Calculated properties

r2SCAN meta-GGA gives VCo4Zn3 in I4/mmm an energy above hull of 67 meV/atom, a cohesive energy of 3.54 eV/atom, a states at Fermi level of 0.42 per eV per atom, an unenhanced Sommerfeld coefficient of 7.84 mJ/(mol K²) and a density of 8.54 g/cm³.
r2SCAN meta-GGA gives Mn4CrSe8 in R-3m, rhombohedral an energy above hull of 34 meV/atom, a cohesive energy of 3.56 eV/atom, a states at Fermi level of 0.30 per eV per atom, an unenhanced Sommerfeld coefficient of 9.1 mJ/(mol K²) and a density of 5.38 g/cm³.
r2SCAN meta-GGA predicts that La2CuAl7 in P-4m2, tetragonal has an energy above hull of 41 meV/atom, a cohesive energy of 4.11 eV/atom, a states at Fermi level of 0.28 per eV per atom, an unenhanced Sommerfeld coefficient of 6.5 mJ/(mol K²) and a density of 4.29 g/cm³.
r2SCAN meta-GGA predicts that CrRh6Ga5 in Cmmm, orthorhombic has an energy above hull of 0.0 meV/atom, a cohesive energy of 4.86 eV/atom, a states at Fermi level of 0.40 per eV per atom, an unenhanced Sommerfeld coefficient of 11.2 mJ/(mol K²) and a density of 10.38 g/cm³.